DFT results

crystal  space group  theory  absorption of a small sphere in water (400 to 700 nm) [μm²/μm³]  absorption of a small sphere in water (700 to 1350 nm) [μm²/μm³]
tetragonal Al5Cu  P4/mmm  DFT (r2SCAN)  4.4  1.3
Ca2Al7  R-3m  DFT (r2SCAN)  10  3.3
cubic InPtNiHf  F-43m  DFT (r2SCAN)  17  8.5
rhombohedral YLa3Ba3Se8  R-3m  r2SCAN+rVV10  2.4  15
tetragonal CuNiScSi2  I-4m2  DFT (r2SCAN)  16  8.0
ScZrZn4  Immm  DFT (r2SCAN)  21  6.6
tetragonal Ru5FeV4  P4/mmm  DFT (r2SCAN)  6.6  3.6
cubic AuPd5Se8  F-43m  DFT (r2SCAN)  19  5.3
MgPdIn2  Cmcm  DFT (r2SCAN)  12  4.7
Rh5Zn2Sn  I4/mmm  DFT (r2SCAN)  12  3.1
orthorhombic Al2MnZr  Cmcm  DFT (r2SCAN)  14  4.1
rhombohedral Sc8C3OSe4  R-3m  DFT (r2SCAN)  11  8.2
SrRh6Sn6  Immm  DFT (r2SCAN)  16  3.5
tetragonal Al5IrCr  P4/mmm  DFT (r2SCAN)  16  5.6
triclinic Sn5In  P-1  DFT (r2SCAN)  4.3  2.0
orthorhombic CuZrMg14  Amm2  DFT (r2SCAN)  10  2.3
tetragonal Ga2Cu4MnMg  P4/mmm  DFT (r2SCAN)  15  6.3
tetragonal GaZn2Pt4Hf  P4/mmm  DFT (r2SCAN)  15  6.0
monoclinic ordered Ba0.5Sr0.5SbAs  Pm  r2SCAN+rVV10  16  3.9
hexagonal Pd9Sc5Si7  P-6  DFT (r2SCAN)  16  3.9
rhombohedral AlGa2Pd4Mg  R-3m  DFT (r2SCAN)  36  1.2
orthorhombic Ni6Mo2P3  Pmmn  DFT (r2SCAN)  15  4.6
tetragonal BiSnIn2  P4/mmm  r2SCAN+rVV10  6.2  2.0
Sr4AgAuN2  Amm2  DFT (r2SCAN)  23  4.2